Calculated properties

| Crystal | Symmetry | Case | Theory | Remark | Result |
|---|---|---|---|---|---|
| Ga2Zn3Sr6Ge2Se16 | I213 | - | r2SCAN+rVV10 | - | magnetization M 0.00 μB per atom |
| Sc-Nb-Rh compound ScNbRh6 | Fm-3m | - | DFT-r2SCAN | - | enthalpy of formation -0.62 eV per atom |
| HfP2Se6 | R3 | absolute temperature 600 K | r2SCAN+rVV10 | - | median mean free path Λ of thermal energy carriers 22 nm; median heat-carrier speed 1.8 km s⁻¹; median phonon lifetime (heat-carrying modes) 12 ps |
| sodium palladium chromium oxide (Na2PdCr2O8) | P-1 | - | DFT-r2SCAN | - | energy separation ΔE to the next valence band 0.01 eV |
| SrZn(OH)4·H2O | P-1 | hole-type charge carriers | HSE06+SOC | The holes are so heavy that they may hop rather than move in bands, which the calculation assumes | Seebeck coefficient S at T = 900 K and doping concentration 1e+18 cm⁻³ 856 uV/K; Seebeck coefficient S at T = 900 K and doping concentration 1e+19 cm⁻³ 657 uV/K; Seebeck coefficient S at T = 900 K and doping concentration 1e+20 cm⁻³ 459 uV/K; Seebeck coefficient S at T = 900 K and doping concentration 1e+21 cm⁻³ 260 uV/K |
| CsAlF4·2H2O | C2/c | - | DFT-r2SCAN | - | high-frequency edge of the phonon DOS 3331 cm^-1; frequency of the highest longitudinal optical (LO) mode at the Γ point 3331 cm^-1; mean phonon frequency 783 cm^-1; Debye temperature from the mean phonon frequency 1502 K; largest gap in the vibrational density of states (VDOS) 1494 cm^-1; zero-point energy 145.6 meV per atom |
| La-Y-Mg compound La2Y2Mg | C2/m | - | DFT-r2SCAN | - | La 5d PDOS at EF (states/eV/La atom) 1.06; La 4f PDOS at EF (states/eV/La atom) 0.13; Y 4d PDOS at EF (states/eV/Y atom) 0.98 |
| HgK2SiSSe3 | Cm | - | DFT (LDA) | doubtful: it includes the strain energy of another functional's geometry | enthalpy of formation -0.75 eV per atom |
| cubic CsMnF3 | Pm-3m | - | r2SCAN+U | - | n(Cs 5p) per atom summed over filled states 5.9; DOS-weighted average of E − E_VBM over occupied Cs 5p states -6.08 eV; n(Mn 3d) per atom summed over filled states 5.1; DOS-weighted average of E − E_VBM over occupied Mn 3d states -1.45 eV; n(F 2p) per atom summed over filled states 5.8; DOS-weighted average of E − E_VBM over occupied F 2p states -3.24 eV |
| Sc4IrSb | P21/m | - | DFT-r2SCAN | - | V/N 21.4 A^3/atom |
| Y-Ru-Ag compound Y4RuAg | F-43m | - | DFT-r2SCAN | - | number of interstitial electrons per formula unit 0.11 |
| yttrium silver silicide (Y2AgSi) | Amm2 | - | DFT-r2SCAN | - | hyperbolic bandwidth 0.00 eV; avg. Im ε_inter for λ from 800 to 2500 nm 24 |
| C2H5IN6PbS | P21/c | - | r2SCAN+rVV10 | - | enthalpy of formation -0.06 eV per atom |
| Lu-Cu-Sn compound LuCuSn | P63mc | - | DFT-r2SCAN | - | mean Bader basin volume V_Bader of Lu 15.6 Å3; mean Bader basin volume V_Bader of Cu 17.8 Å3; mean Bader basin volume V_Bader of Sn 27.8 Å3 |
| amorphous Hf–Zr–Ta–O (24.1 at.% Hf, 7.3 at.% Zr, 1.7 at.% Ta and 66.9 at.% O) | - | - | r2SCAN+rVV10 | a learned potential made the glass | dens. 8.531 g/cc; elastic modulus 140.495 GPa; ⟨CN_cation⟩ 6.429; average distance between bonded atoms 2.105 Å; energy of formation ΔEf -3.675 eV per atom |
| Ca5(AsO4)3F (calcium arsenate fluoride) | P-1 | free carriers (electrons) | HSE06+SOC | - | Seebeck coefficient S at T = 600 K and doping concentration 1e+18 cm⁻³ -488 uV/K; Seebeck coefficient S at T = 600 K and doping concentration 1e+19 cm⁻³ -292 uV/K; Seebeck coefficient S at T = 600 K and doping concentration 1e+20 cm⁻³ -120 uV/K |
| TiCu4ZnAl2 | P4/mmm | - | DFT-r2SCAN | - | hyperbolic bandwidth 0.00 eV; avg. Im ε_inter for λ from 800 to 2500 nm 36 |
| calcium chromium fluoride (CaCrF5) | P21/c | - | r2SCAN+U | without LO-TO splitting | highest phonon wavenumber at q = 0 (without LO–TO splitting) 664 cm^-1 |
| DyCo(CN)6·4H2O | Cmcm | - | r2SCAN+rVV10 | - | root-mean-square displacement of carbon atoms along a at 298 K 0.116 Å; rms displacement of C along the b axis at 298 K 0.119 Å; rms vibrational amplitude of carbon in the c direction at 298 K 0.111 Å; root-mean-square displacement of oxygen atoms along a at 298 K 0.162 Å; rms displacement of O along the b axis at 298 K 0.182 Å; rms vibrational amplitude of oxygen in the c direction at 298 K 0.144 Å |
| rubidium neptunium tungsten oxide (Rb2NpW3O12) | R-3m | - | DFT-r2SCAN | - | energy above hull (E_hull) 54 meV per atom; cohesive energy of the solid 6.09 eV per atom; crystallographic density Dx 6.53 g/cc; DFT+SOC formation energy -2.545 eV per atom |
| La4N2Se3 | C2/m | - | r2SCAN+rVV10 | - | energy separation ΔE to the next valence band 0.07 eV |
| C12H16N2OS | P-1 | - | r2SCAN+rVV10 shifted to the HSE06 gap | - | index of refraction at 589 nm for light polarized 35° from the c-axis 1.73; refractive index n at 40° from [010] (λ = 589 nm) 1.77; refractive index n at 50° from [010] (λ = 589 nm) 1.85 |
| CeOF | P4/nmm | - | r2SCAN+U | - | energy above hull (E_hull) 0.0 meV per atom; crystallographic density Dx 6.19 g/cc |
| CuBC4N4 (copper(I) tetracyanoborate) | P-43m | (211) facet, terminated by N over C (out of 3 C) and N and, on the other side, terminated by 2 N over 2 C (out of 3 C), CuBCN and 2 N | DFT-r2SCAN | - | mean surface energy γ 0.38 J/m^2; energy of occupied surface states above the valence band maximum 0.24 eV; lowest empty surface level below the bottom of the conduction band 0.44 eV; mean tensile surface stress τ (in-plane average) -0.2 N/m |
| cesium magnesium gold selenide (CsMgAuSe2) | Cmme | - | r2SCAN+SOC | - | r2SCAN band gap with spin-orbit coupling 2.31 eV |
| magnesium copper phosphide (MgCu3P2) | C2/m | - | DFT-r2SCAN | - | imaginary part of the dielectric constant due to interband transitions at 0.5 eV 20; imaginary part of the dielectric constant due to interband transitions at 0.75 eV 12; imaginary part of the dielectric constant due to interband transitions at 1 eV 12; imaginary part of the dielectric constant due to interband transitions at 1.25 eV 12; imaginary part of the dielectric constant due to interband transitions at 1.5 eV 12; imaginary part of the dielectric constant due to interband transitions at 2 eV 14 |
| Si3C | P-4m2 | - | DFT-r2SCAN | - | percent expansion of the a axis for 1% volume expansion 0.36; relative change in cell parameter c (%) for a relative volume change of 1% 0.28 |
| scandium manganese silicide (ScMnSi) | P-62m | - | DFT-r2SCAN | - | vibrational Helmholtz free energy at 50 K 42 meV per atom; vibrational Helmholtz free energy at 100 K 40 meV per atom; vibrational Helmholtz free energy at 200 K 28 meV per atom; vibrational Helmholtz free energy at 298 K 6 meV per atom; vibrational Helmholtz free energy at 600 K -103 meV per atom; vibrational Helmholtz free energy at 1000 K -306 meV per atom |
| α-germanium selenide | Pnma | (001) plane strained biaxially by -1.5% | BEEF-vdW | - | lowest optical-branch frequency at the BZ center (negative for an imaginary mode) 38.15 cm^-1 |
| Sr6Au5Bi | Cmmm | - | DFT-r2SCAN | - | unscreened Drude plasma frequency ħω_p 3.28 eV; smallest eigenvalue of the unscreened plasma frequency tensor 2.81 eV; lowest bulk plasmon energy 9.71 eV; plasmonic quality factor −ε1/ε2 at 633 nm 0.49; total solar absorptance of an opaque surface 46 %; visible light transmittance of a 10 nm film 43 % |
| calcium hafnium titanium oxide (CaHfTi2O7) | P-1 | Hf monovacancy, Wyckoff 2i, x = 0.25, y = 1.0, z = 0.48, growth conditions giving the defect its lowest formation energy | r2SCAN with HSE06 band edges | - | midgap formation energy 4.15 eV |
| HfN2 (hafnium dinitride) | I4/mcm | - | DFT-r2SCAN | - | crystallographic density Dx 11.74 g/cc; formation energy ΔEcp relative to the most competing phases 495 meV per atom; cohesive energy of the solid 6.28 eV per atom; D(EF) 0.11 per eV per atom |